Task: estimate the PBE result for TaGa2 in P6/mmm.
Answer: density of states within about 0.2 eV of the Fermi level 0.530 states/eV per atom and mean Fermi velocity 4.324 10⁵ m/s